## orthorhombic TaLaO4, +1.5% biaxial strain in the (100) plane
PET-MAD-S 1.6 (machine-learned potential) results
frequency of the lowest Γ-point optical mode (negative values denote imaginary frequencies): 60.11 1/cm

## Co5V2Ta (space group I4/mmm)
r²SCAN results
avg. Im ε_inter for λ from 800 to 2500 nm: 30

## In2Se (space group P63/mmc)
r²SCAN+rVV10 results
minimum In–Se interatomic distance: 2.96 Å

## Zn13Pt2 (space group P-1)
r²SCAN results
ρλ product along the least favorable axis: 17.4 ×10⁻¹⁶ Ω m²

## Sc4C2F3 (space group P-3m1)
r²SCAN+rVV10 results
C_abs/V of a small sphere in water (400–700 nm): 9.3 μm²/μm³
C_abs/V of a small sphere in water (700–1350 nm): 13 μm²/μm³

## Pd6Sr2Si (space group R-3m)
r²SCAN results
unscreened Drude plasma frequency ħω_p: 3.39 eV
lowest principal unscreened plasma frequency: 3.32 eV
plasmonic quality factor −ε1/ε2 at 633 nm: 0.12
solar absorptance αs (opaque): 47 %
daylight transmission at 10 nm thickness: 29 %
spectral width of the hyperbolic regime: 0.00 eV

## SrCuCmSe3 (space group Cmcm)
r²SCAN+rVV10 results
E_above_hull: 0.0 meV per atom
cohesion energy: 4.79 eV per atom
density: 7.10 g/cm^3
total magnetization: 0.00 μB per formula unit
DFT+SOC formation energy: -1.725 eV per atom

## HgRb2GeSe4 (space group I-42m)
PBEsol results
c13: 8.74 GPa
c33: 67.19 GPa
c44: 6.24 GPa
νH: 0.301
polycrystalline longitudinal elastic wave velocity vl: 2.531 km/s
polycrystalline shear wave velocity: 1.349 km/s